First-principles data

- P-Cu2MoS4, substitutional vanadium impurity at the Cu site, growth conditions most conducive to defect formation: r2SCAN+rVV10 with HSE06 band edges (remark: further charges may be stable) defect formation energy E^f for a mid-gap Fermi level 2.42 eV
- kesterite Cu2ZnGeS4 (I-4), S vacancy, in the growth that favours it most: r2SCAN with HSE06 band edges (remark: further charges may be stable) defect formation energy E^f for a mid-gap Fermi level 1.54 eV
- Bi12SnO20 (I23), Cl on O's site, site 8c at 0.19 0.19 0.19, in the growth that favours it most: r2SCAN with HSE06 band edges defect formation energy E^f for a mid-gap Fermi level 0.95 eV
- Rb2SrThS4 (P2/m, monoclinic), substitutional F impurity at the S site (FS), Wyckoff 2m, x = 0.26, y = 0, z = 0.7, optimal growth conditions for forming this defect: r2SCAN+rVV10 with HSE06 band edges (remark: further charges may be stable) defect formation energy E^f for a mid-gap Fermi level -0.63 eV